According to MS-B86bl, Nb5Ir (Cmmm, orthorhombic) has a formation energy of -0.28 eV atom⁻¹.